Calculated properties

r2SCAN meta-GGA gives tetragonal Al2Gd3 (#136) an rms electron velocity at the Fermi level of 2.58 10⁵ m/s, a plasma energy along the a direction of 1.62 eV, a plasma frequency ωp along b of 1.62 eV and a plasma frequency along the c axis of 2.27 eV.
r2SCAN meta-GGA gives tetragonal AlGa2Hf (#123) an rms electron velocity at the Fermi level of 10.15 10⁵ m/s, a plasma energy along the a direction of 7.76 eV, a plasma frequency ωp along b of 7.76 eV and a plasma frequency along the c axis of 7.28 eV.
r2SCAN meta-GGA predicts that trigonal Ga3Ir2 (#164) has an rms electron velocity at the Fermi level of 6.00 10⁵ m/s.